γ′-GaSe (R3̄m), absolute temperature 600 K by r2SCAN+rVV10 => median speed of the phonons responsible for heat conduction along the hardest heat-flow direction 1.1 km/s, median heat-carrier lifetime in the least thermally conductive direction 46 ps
tetragonal Ba2YCu3O6 (P4/mmm), at 600 K by DFT (r2SCAN) => median group velocity of heat-carrying phonons along the direction of highest thermal conductivity 2.0 km/s, median phonon lifetime (heat-carrying modes, κ_max direction) 1.9 ps
La₄N₂Te₃ (C2/m), absolute temperature 300 K by r2SCAN+rVV10 => median group velocity of heat-carrying phonons along the direction of highest thermal conductivity 1.2 km/s, median phonon lifetime (heat-carrying modes, κ_max direction) 7.5 ps
W₃MoSe₂S₆ (P3m1), absolute temperature 300 K by r2SCAN+rVV10 => median group velocity of heat-carrying phonons along the direction of highest thermal conductivity 2.5 km/s, median phonon lifetime (heat-carrying modes, κ_max direction) 57 ps
OsO₃F₂ (P2₁/c), absolute temperature 300 K by r2SCAN+rVV10 => median group velocity of heat-carrying phonons along the direction of highest thermal conductivity 1.2 km/s, median phonon lifetime (heat-carrying modes, κ_max direction) 5.3 ps
Bi₂Te₃ (P3̄m1), absolute temperature 300 K by r2SCAN+rVV10 => median speed of the phonons responsible for heat conduction along the hardest heat-flow direction 0.89 km/s, median heat-carrier lifetime in the least thermally conductive direction 83 ps
Ca2BN2F (Pnma), at 300 K by DFT (r2SCAN) => median speed of the phonons responsible for heat conduction along the hardest heat-flow direction 2.1 km/s, median heat-carrier lifetime in the least thermally conductive direction 4.8 ps
Ba3Sc2O5Se (P4/mmm), at 600 K by DFT (r2SCAN) => median speed of the phonons responsible for heat conduction along the hardest heat-flow direction 1.8 km/s, median heat-carrier lifetime in the least thermally conductive direction 7.0 ps
TeO₃ (P6₃22), absolute temperature 300 K by DFT (r2SCAN) => median speed of the phonons responsible for heat conduction along the hardest heat-flow direction 2.9 km/s, median heat-carrier lifetime in the least thermally conductive direction 43 ps
Dy(OH)₂Cl (P2₁/m), absolute temperature 300 K by r2SCAN+rVV10 => median group velocity of heat-carrying phonons 2.4 km/s, median heat-carrier lifetime 9.3 ps
brannerite-type MnV₂O₆, absolute temperature 300 K by r2SCAN+U => median speed of the phonons responsible for heat conduction along the hardest heat-flow direction 1.8 km/s, median heat-carrier lifetime in the least thermally conductive direction 1.5 ps
VSb₂Se₄ (C2/m), absolute temperature 300 K by r2SCAN+rVV10 => median group velocity of heat-carrying phonons along the direction of highest thermal conductivity 1.5 km/s, median phonon lifetime (heat-carrying modes, κ_max direction) 9.4 ps
KCr(SO₄)₂ (P3̄), absolute temperature 300 K by r2SCAN+U => median group velocity of heat-carrying phonons along the direction of highest thermal conductivity 2.6 km/s, median phonon lifetime (heat-carrying modes, κ_max direction) 2.6 ps
NaPO₃ (P1̄), absolute temperature 300 K by DFT (r2SCAN) => median group velocity of heat-carrying phonons 2.7 km/s
BiAuO3 (Pnma), at 600 K by r2SCAN+rVV10 => median group velocity of heat-carrying phonons along the direction of highest thermal conductivity 1.7 km/s, median phonon lifetime (heat-carrying modes, κ_max direction) 6.3 ps
RbPrTe₄ (P4/nbm), absolute temperature 300 K by r2SCAN+rVV10 => median speed of the phonons responsible for heat conduction along the hardest heat-flow direction 0.90 km/s, median heat-carrier lifetime in the least thermally conductive direction 14 ps
MgSn(AsO₄)₂ (C2/m), absolute temperature 300 K by DFT (r2SCAN) => median group velocity of heat-carrying phonons along the direction of highest thermal conductivity 2.3 km/s, median phonon lifetime (heat-carrying modes, κ_max direction) 8.9 ps